According to r²SCAN+rVV10, BaHg3Sb (I4mm) has a 400–700 nm absorption cross section per volume of a sphere in water in the small-particle limit of 15 μm²/μm³ and a 700–1350 nm absorption cross section per volume of a sphere in water in the small-particle limit of 5.4 μm²/μm³.
According to DFT (r2SCAN), Ca₆Al₂Sb (Immm) has a 400–700 nm absorption cross section per volume of a sphere in water in the small-particle limit of 27 μm²/μm³ and a 700–1350 nm absorption cross section per volume of a sphere in water in the small-particle limit of 8.3 μm²/μm³.
At the DFT (r2SCAN) level, Mg₆GaGe₂ (Immm) shows a 400–700 nm absorption cross section per volume of a sphere in water in the small-particle limit of 3.6 μm²/μm³ and a 700–1350 nm absorption cross section per volume of a sphere in water in the small-particle limit of 8.3 μm²/μm³.
According to DFT (r2SCAN), Y4HfP5 (I4/mmm) has a 400–700 nm absorption cross section per volume of a sphere in water in the small-particle limit of 12 μm²/μm³ and a 700–1350 nm absorption cross section per volume of a sphere in water in the small-particle limit of 6.2 μm²/μm³.
According to DFT (r2SCAN), Sc₅Au₄Zn (P4/mmm) has a 400–700 nm absorption cross section per volume of a sphere in water in the small-particle limit of 24 μm²/μm³ and a 700–1350 nm absorption cross section per volume of a sphere in water in the small-particle limit of 9.3 μm²/μm³.
According to DFT (r2SCAN), Ag₃BS₄ (Pmn2₁) has a 400–700 nm absorption cross section per volume of a sphere in water in the small-particle limit of 16 μm²/μm³ and a 700–1350 nm absorption cross section per volume of a sphere in water in the small-particle limit of 22 μm²/μm³.
According to DFT (r2SCAN), RhCuSn₄ (I4₁/amd) has a 400–700 nm absorption cross section per volume of a sphere in water in the small-particle limit of 13 μm²/μm³ and a 700–1350 nm absorption cross section per volume of a sphere in water in the small-particle limit of 4.1 μm²/μm³.
At the DFT (r2SCAN) level, Sc₂FeGeC (P4/mmm) shows a 400–700 nm absorption cross section per volume of a sphere in water in the small-particle limit of 14 μm²/μm³ and a 700–1350 nm absorption cross section per volume of a sphere in water in the small-particle limit of 6.5 μm²/μm³.
According to r²SCAN+rVV10, Y₃BiP₂ (P3̄m1) has a 400–700 nm absorption cross section per volume of a sphere in water in the small-particle limit of 14 μm²/μm³ and a 700–1350 nm absorption cross section per volume of a sphere in water in the small-particle limit of 6.1 μm²/μm³.
According to DFT (r2SCAN), Ca5Cu3 (I4/mcm) has a 400–700 nm absorption cross section per volume of a sphere in water in the small-particle limit of 46 μm²/μm³ and a 700–1350 nm absorption cross section per volume of a sphere in water in the small-particle limit of 4.7 μm²/μm³.
At the DFT (r2SCAN) level, Ta2Pt9Zn (P4/mmm) shows a 400–700 nm absorption cross section per volume of a sphere in water in the small-particle limit of 7.1 μm²/μm³ and a 700–1350 nm absorption cross section per volume of a sphere in water in the small-particle limit of 2.4 μm²/μm³.
According to DFT (r2SCAN), La₂Rh₂O₇ (Fd3̄m) has a 400–700 nm absorption cross section per volume of a sphere in water in the small-particle limit of 7.2 μm²/μm³ and a 700–1350 nm absorption cross section per volume of a sphere in water in the small-particle limit of 7.0 μm²/μm³.
At the DFT (r2SCAN) level, SrPt₂GeSi (P4/nmm) shows a 400–700 nm absorption cross section per volume of a sphere in water in the small-particle limit of 29 μm²/μm³ and a 700–1350 nm absorption cross section per volume of a sphere in water in the small-particle limit of 5.4 μm²/μm³.
According to DFT (r2SCAN), GaAl₅ (Cmmm) has a 400–700 nm absorption cross section per volume of a sphere in water in the small-particle limit of 2.4 μm²/μm³ and a 700–1350 nm absorption cross section per volume of a sphere in water in the small-particle limit of 1.0 μm²/μm³.
According to DFT (r2SCAN), AgAuSn₄ (P2/m) has a 400–700 nm absorption cross section per volume of a sphere in water in the small-particle limit of 17 μm²/μm³ and a 700–1350 nm absorption cross section per volume of a sphere in water in the small-particle limit of 2.1 μm²/μm³.
According to DFT (r2SCAN), Sc₅Sb₄Se (Immm) has a 400–700 nm absorption cross section per volume of a sphere in water in the small-particle limit of 13 μm²/μm³ and a 700–1350 nm absorption cross section per volume of a sphere in water in the small-particle limit of 5.8 μm²/μm³.